Computed values

monoclinic As2Se3 [P21/c], O on Se's site, site 4e at 0.13 0.62 0.6, in the growth that favours it most by r²SCAN+rVV10 with HSE06 band edges -> formation energy with Fermi level in mid gap 0.37 eV
Mg₂ZnN₂ [I4/mmm, #139], substitutional lithium impurity at the magnesium site (LiMg), reservoirs: phases into which the host would decompose by r²SCAN with HSE06 band edges -> formation energy with Fermi level in mid gap 1.43 eV